Simulation summary

| formula | symmetry | system | theory | remark | result | measured |
|---|---|---|---|---|---|---|
| As in place of P at the interface of In0.5Al0.5P on In0.5Ga0.5P(001) | - | 1.55×10¹⁴ per cm² | r2SCAN | - | E_seg (relative to bulk In0.5Ga0.5P) 0.00 eV; E_seg (relative to bulk In0.5Al0.5P) -0.05 eV; energy change on moving the impurity from the interior of In0.5Ga0.5P to the interior of In0.5Al0.5P 0.05 eV; change in the band discontinuities ΔE_v and ΔE_c (In0.5Al0.5P minus In0.5Ga0.5P) 0.00 eV | - |
| tetragonal Ce2OsRhAs2O2 | P-4m2 | - | r2SCAN | - | number of 4d electrons per rhodium atom in filled states 8.2; centroid of the occupied Rh 4d PDOS (E_F = 0) -3.32 eV; number of 4s electrons per arsenic atom in filled states 1.6; centroid of the occupied As 4s PDOS (E_F = 0) -12.31 eV; number of 4p electrons per arsenic atom in filled states 3.4; centroid of the occupied As 4p PDOS (E_F = 0) -4.61 eV | - |
| orthorhombic Cu2Al | Cmcm | - | r2SCAN | - | ΔH_f -0.22 eV per atom | Cu2Al (phase not stated): formation enthalpy = -0.239 eV/atom (298 K) |
| cubic Ti3In2N | P4_132 | - | phonons alone in r2SCAN, at 300 K | - | electron λ_mfp (300 K, r2SCAN, any SOC correction applied) 3.5 nm; resistivity due to phonon scattering at 300 K, calculated with the r2SCAN functional and any correction for spin-orbit interaction 81.32 micro-ohm cm | - |
| monoclinic PtSeTe | C2/m | - | rVV10 | - | electronic density of states near the Fermi level (within about 0.2 eV) 0.386 states/eV per atom; Hill-averaged shear modulus G_H 27.57 GPa; E_VRH 70.22 GPa; isotropic Poisson ratio (VRH) 0.273; longitudinal acoustic velocity (polycrystalline average) 3.124 km s⁻¹; aggregate shear-wave velocity V_S 1.745 km s⁻¹ | - |
| TlPF6 | R-3m | - | r2SCAN | - | electron density-of-states effective mass 0.89 m_e; conduction band effective density of states N_c at 300 K 2.1e+19 per cm³; energy offset of the second conduction band from the first 1.86 eV; hole effective mass m_h* 1.9 m_e; density of states effective mass of holes 4.3 m_e; valence band effective density of states N_v at 300 K 2.2e+20 per cm³ | - |
| rhombohedral Ba10Ag4Au | R-3m | - | r2SCAN | - | ΔH_f -0.20 eV per atom | - |
| monoclinic AsOF | Cc | - | r2SCAN+rVV10 and r2SCAN | - | effective e_33 along the optimum direction 0.83 C/m2; highest longitudinal piezoelectric charge constant d 36.7 pC/N; magnitude of the piezoelectric charge constant under hydrostatic pressure 14.8 pC/N; max. longitudinal piezo voltage constant g 500 mV m/N; highest thickness coupling coefficient k_t² 27.8 %; maximum squared thickness-shear coupling factor 17.0 % | - |
| SrCaFeSnO6 | F-43m | - | r2SCAN+U | - | number of 2p electrons per oxygen atom in filled states 5.2; centroid of the occupied O 2p PDOS (E_F = 0) -2.63 eV | - |
| monoclinic Ba2LaCo2TaO8 | P2/m | - | r2SCAN+U | - | electric field gradient V_zz at Ta -28.7 ×10²¹ V/m²; η of the EFG at Ta 0.05; Ta quadrupolar coupling constant C_Q (absolute value) 2197 MHz; highest-frequency Ta NQR line 471 MHz | - |
| zinc-blende germanium carbide | F-43m | - | HSE06 | - | computed E_g 2.39 eV | - |
| monoclinic Sr2AuSn3 | Cm | - | r2SCAN | - | lightness in the CIE L*a*b* color space 79; redness (a*) -2; b* (CIELAB color) -2; CIELAB chroma C* 3 | - |
| monoclinic Ca3Ti5O12 | C2/c | - | r2SCAN+U | - | elastic stiffness constant C44 71.5 GPa; elastic stiffness constant C55 53.9 GPa; elastic stiffness constant C66 52.0 GPa; elastic stiffness constant C15 -3.5 GPa; elastic stiffness constant C25 -1.1 GPa; elastic stiffness constant C35 1.2 GPa | - |
| triclinic GaAl4Cr2V5O18 | P-1 | - | r2SCANh | - | ΔH_f -2.87 eV per atom | - |
| CuScS2 | P3m1 | - | r2SCAN | - | elastic stiffness constant C11 159 GPa; elastic stiffness constant C12 60.0 GPa; elastic stiffness constant C13 55.8 GPa; elastic stiffness constant C33 159 GPa; elastic stiffness constant C44 30.9 GPa; elastic stiffness constant C14 7.7 GPa | - |
| hexagonal Zr3IrAu2Zn3 | P-62m | - | r2SCAN | - | lightness in the CIE L*a*b* color space 77; redness (a*) -1; b* (CIELAB color) 1; CIELAB chroma C* 2 | - |
| monoclinic GaZrBr7 | Pc | - | r2SCAN+rVV10 shifted to the HSE06 gap | - | optical absorption edge at 1 μm⁻¹ (direct transitions only) 4.13 eV; computed excess of the optical onset over the energy gap 0.07 eV; optical absorption edge at 10 μm⁻¹ (direct transitions only) 4.22 eV; α_direct at λ = 589 nm 0.00 per μm; η_max of an ideal 0.5 μm thick solar cell (direct transitions only) 0.0 % | - |
| orthorhombic K4P3 | Cmcm | - | r2SCAN+rVV10 | - | lightness in the CIE L*a*b* color space 48; redness (a*) 3; b* (CIELAB color) -13; CIELAB chroma C* 14 | - |
| cubic Ba2UCoO6 | Fm-3m | - | PBEsol | - | incompressibility 130 GPa | - |
| LaGaSb2 | P6/mmm | - | r2SCAN+rVV10 | - | real dielectric function ε_1(633 nm) -1.6; Im(ε) at 633 nm 17 | - |
| monoclinic CsKFe2Cl8 | C2/m | - | r2SCAN+U+rVV10 | - | average spin moment per Fe atom including induced moments 5 μB | - |
| orthorhombic Au3Si | Pmmm | - | PBEsol | - | ΔH_f 0.06 eV per atom | - |
| hexagonal silicon pyrophosphate | P6_3/m | - | r2SCAN | - | percent change in lattice parameter a per 1% change in volume 0.45; relative change in cell parameter c (%) for a relative volume change of 1% 0.10 | - |
| rhombohedral Ba4Nb2TeO12 | R3m | - | r2SCAN | signs depend on the cell's orientation | piezoelectric coefficient e15 -1.17 C/m2; piezoelectric coefficient e22 -1.01 C/m2; piezoelectric coefficient e31 -0.53 C/m2; piezoelectric coefficient e33 -0.80 C/m2 | - |
| BaHfF6 | Cmme | interstitial Ba | r2SCAN with HSE06 band edges | further charges may be stable | ZPL energy for hole capture by the +1 charge state 7.71 eV; Franck–Condon relaxation energy on hole trapping by the +1 charge state 1.44 eV; mean phonon energy of the q → q + 1 hole-capture transition with q = +1 39 meV; classical energy barrier for hole capture by multiphonon emission at charge +1 6.79 eV; peak photon energy emitted if hole capture by the +1 charge state is radiative 6.26 eV; luminescence band width at 300 K for capture of a hole by the defect with charge +1 0.70 eV | - |
| orthorhombic Mg6Ga5Sn | Immm | - | r2SCAN | - | elastic stiffness constant C44 18.2 GPa; elastic stiffness constant C55 26.2 GPa; elastic stiffness constant C66 19.6 GPa | - |
| monoclinic RbBe2F5 | C2 | - | HSE06 | - | high-frequency dielectric constant 1.81; refractive index n 1.35; Δn 0.007; below-bandgap Fresnel reflectance 0.022; electronic part of the polarisability (α_el) 5.72 Å³ per formula unit | RbBe2F5 (phase not stated): refractive index = 1.332 (mean index) |
| La2Pd3Pb5 | Cmc21 | - | PBEsol+DMFT at 600 K with a fixed double counting | - | smaller of the magnetic-ion shares of the valence and conduction band edge states in DMFT, taken as 0 when no gap exists or a wide band sets it 0.00 % | - |
| C15 ScIr2 | Fd-3m | - | r2SCAN | - | incompressibility 236 GPa | - |
| Sr6NbO8 | Fm-3m | (110) surface, ending in half a plane of Sr over 2 O | r2SCAN | - | surface energy per unit area 0.61 J m⁻² | - |
| tetragonal Ga2S2Te | I4_1md | ε_[100] = -0.5%, uniaxial | PBEsol | - | cell volume per atom 25.0 Å³ per atom | - |
| orthorhombic IrSbS | Pbca | point defect Cl(S) | r2SCAN with HSE06 band edges | further charges may be stable | number of unpaired spins in charge state +1 0.00; number of unpaired spins in charge state 0 1 | - |